DFT results

MgVS2 (R-3m), temperature: 300 by Boltzmann equation in r2SCAN+rVV10 (remark: without scattering by spins) => direction-averaged lattice thermal conductivity κL at 300 K from dispersion-corrected r2SCAN 12.4 W m-1 K-1, smallest eigenvalue of the κL tensor at 300 K (r2SCAN-BTE) 12.24 W m-1 K-1, lattice thermal conductivity anisotropy ratio κ_max/κ_min at 300 K (BTE, r2SCAN) 1.01